{"formula": "CsCuH2", "sg": "C2/c", "xc": "r2SCAN", "unit cell volume (Z = 4) [Å³]": 311.8, "volume per atom [Å³]": 19.49}